{"formula": "a-Si34.3Al1.8O49.2N14.7", "xc": "HSE", "remark": "a learned potential made the glass", "theoretical band gap Eg including band-tail states [eV]": 5.025}
{"formula": "amorphous Si71La29 oxynitride with 28% N", "xc": "HSE", "remark": "a learned potential made the glass", "theoretical band gap Eg including band-tail states [eV]": 4.599}
{"formula": "a-Si-Sc-Al-O (cation ratio Si:Sc:Al = 70:22:8)", "xc": "HSE", "remark": "a learned potential made the glass", "theoretical band gap Eg including band-tail states [eV]": 5.840}
{"formula": "a-Al-La-Si-O (cation ratio Al:La:Si = 42:40:18)", "xc": "HSE", "remark": "a learned potential made the glass", "theoretical band gap Eg including band-tail states [eV]": 5.335}